Simulation summary

Crystal & Space group & Case & Functional & Remark & Result \\
\hline
MoRuIrO$_6$ (molybdenum ruthenium iridium oxide) & P3m1, no. 156 & - & PBEsol+DMFT & - & maximum long-time d-shell magnetic moment in the paramagnetic phase 1.820 μ_B; largest instantaneous d-electron local moment 2.164 μ_B \\
hexagonal Zn(0001)/orthorhombic Sb$_2$Se$_3$(100) & - & - & r2SCAN+rVV10 with HSE06 band edges & this method failed a lab check: a barrier's change between two metals on one substrate & φ$_{Bn}$ 0.0864 eV; φ$_{Bp}$ 1.25 eV \\
intermetallic Ti$_4$GaSn & P$\bar{6}$m2, no. 187 & - & HSE03 & doubtful: the k-mesh, or the interpolation on it, may be too coarse & electronic DOS in a window of about ±0.2 eV centered on the Fermi energy 0.654 states/eV per atom \\
Al$_{0.4375}$In$_{0.5625}$P/InP heterojunction (substrate: InP(001)) & - & - & HSE06+SOC & - & valence band offset E$_v$(Al0.4375In0.5625P) − E$_v$(InP) -0.065 eV; theoretical band gap E$_g$ of Al0.4375In0.5625P 1.839 eV; theoretical band gap E$_g$ of InP 1.384 eV \\
Y$_2$CoNiGe$_4$ (yttrium cobalt nickel germanide) & Amm2, no. 38 & - & r²SCAN & - & ε$_2$^inter(3 eV) 13; ε$_2$^inter(5 eV) 11 \\
ordered Sn$_{0.0625}$Ge$_{0.875}$Si$_{0.0625}$ & P3m1, no. 156 & - & r²SCAN & - & a 4.034 Å; c-axis length 26.53 Å; density 5.168 g/cm³; average nearest-neighbor distance 2.458 Å \\
HfPd6Zn & P4/mmm & - & r²SCAN & metallic, and in good metals electrons carry most of the heat & B/G 3.14; P-wave velocity V$_P$ 4.61 km/s; shear sound velocity 2.18 km/s; average acoustic velocity 2.45 km/s; Debye temperature T$_D$ 295 K; minimum lattice thermal conductivity 0.81 W m⁻¹ K⁻¹ \\
NiPdZn$_2$As$_2$ (nickel palladium zinc arsenide) & P$\bar{4}$m2, no. 115 & - & BEEF-vdW & - & electronic DOS in a window of about ±0.2 eV centered on the Fermi energy 0.369 states/eV per atom; VRH shear modulus G 24.08 GPa; E$_{Hill}$ 66.63 GPa; elastic stiffness constant C$_{11}$ 131.3 GPa; elastic stiffness constant C$_{12}$ 67.16 GPa; elastic stiffness constant C$_{13}$ 85.08 GPa \\
intermetallic RuIr & P$\bar{6}$m2, no. 187 & - & r²SCAN & - & NN Ru–Ir separation 2.67 Å \\
Fr2Pd3US6 & Fmmm, #69 & - & r2SCAN+rVV10 & - & average QTAIM atomic volume of Fr 41.2 Å3; average QTAIM atomic volume of Pd 19.6 Å3; average QTAIM atomic volume of U 19.0 Å3; average QTAIM atomic volume of S 26.8 Å3 \\
ordered In$_{0.2}$Al$_{0.8}$P$_{0.2}$As$_{0.8}$ & Cm, no. 8 & silicon on the phosphorus site (Si$_{\mathrm{P}}$), 1 in 5 & HSE & doubtful: it includes the strain energy of another functional's geometry & substitution energy E$_{sub}$ 2.72 eV \\
intermetallic La$_5$Ni$_6$In$_{11}$(100) surface & Cmmm, no. 65 & top layer In, then 2 La & r²SCAN & - & vacuum work function 3.20 eV \\
tri-alpha-PbO2-type ZnTa$_2$O$_6$ & - & - & r²SCAN & - & root-mean-square displacement of Zn along one axis at 0 K 0.043 Å; root-mean-square displacement of Ta along one axis at 0 K 0.028 Å; root-mean-square displacement of O along one axis at 0 K 0.054 Å \\
IrLa$_4$SeS$_2$ & P2/m & - & r2SCAN+rVV10 & - & NN La–Ir separation 2.85 Å; NN La–S separation 2.92 Å; NN La–Se separation 3.01 Å \\
SnIr$_2$S$_5$ (tin iridium sulfide) & P2/m, no. 10 & - & r2SCAN+rVV10 shifted to the HSE06 gap & - & long-wavelength refractive index 3.21; optical dielectric constant 10.3; index of refraction n for 589 nm light 3.69; Δn (long-wavelength limit) 0.052; double refraction for 589 nm light 0.062; direct optical absorption onset E$_{onset}$ at 1 μm⁻¹ 1.92 eV \\
NaSH & P2$_1$/m, no. 11 & n-type conduction & HSE06+SOC & - & maximum power factor divided by relaxation time at 300 K 3.0 ×10¹⁰ W/(m K² s); maximum power factor divided by relaxation time at 600 K 11 ×10¹⁰ W/(m K² s); maximum power factor divided by relaxation time at 900 K 22 ×10¹⁰ W/(m K² s) \\
scheelite-type KTcO4 & I41/a & interstitial H & DD-RSH-CAM & - & (0/+1) thermodynamic transition level above the valence band edge 4.29 eV; donor ionization energy (0/+1) 2.83 eV \\
CaFe4V2O12 & R3m & - & r2SCAN+U & - & net magnetization 0.00 μ_B/atom \\
NdGeSi(013) surface & Imma, no. 74 & top layer Si, then Ge & r²SCAN & - & surface energy γ 0.70 J/m2 \\
Y$_3$Cu$_4$Si$_4$ (yttrium copper silicide) & Immm, no. 71 & - & r²SCAN & - & plasma frequency 3.1 eV; rms Fermi velocity 0.57 ×10⁶ m/s; ω$_{log}$ 20 meV; ħω̄_2 25 meV; λ⟨ω²⟩ 100 meV²; λ-weighted median phonon energy 20 meV \\
CrSnO$_2$ (chromium tin oxide) & P6$_3$/mmc, no. 194 & -0.75% biaxial strain in the (11-20) plane & HISS & - & electronic DOS in a window of about ±0.2 eV centered on the Fermi energy 0.078 states/eV per atom; electron spin polarization in an energy window around E$_F$ 0.82 %; maximum site-projected spin moment 2.651 μ_B; energy relative to the unstrained structure 0.873 meV/atom; average in-plane stress (tensile positive) -2.027 GPa \\
β-Sn & - & +2.25% shear strain between [110] and [001] & DFT-LDA & - & electronic DOS in a window of about ±0.2 eV centered on the Fermi energy 0.491 states/eV per atom; mean Fermi velocity ⟨v$_F$⟩ 12.40 10⁵ m/s; energy relative to the unstrained structure 0.917 meV/atom; σ$_{shear}$ 0.513 GPa \\
intermetallic FeCo$_3$Al$_2$ & P4/mmm, no. 123 & - & r²SCAN & - & CIELAB lightness 78; a* value 1; CIELAB b* (+ yellow, − blue) -2; C*$_{ab}$ 3 \\
NbO2 & I41/a & holes & r2SCAN+SOC & The undoped crystal's own electrons and holes change the coefficient by 10 μV/K or more up to 10¹⁹ per cm³ at 600 K and up to 10²⁰ at 900 K, and the second set's often at heavier doping and lower temperature too. Those values, of which some even have their sign reversed, hang on the gap, and on giving electrons and holes the same relaxation time. r2SCAN usually makes a gap too narrow. HSE06 gives these bands a gap of 1.27 eV & maximum power factor divided by relaxation time at 300 K 13 ×10¹⁰ W/(m K² s); maximum power factor divided by relaxation time at 600 K 25 ×10¹⁰ W/(m K² s); maximum power factor divided by relaxation time at 900 K 28 ×10¹⁰ W/(m K² s) \\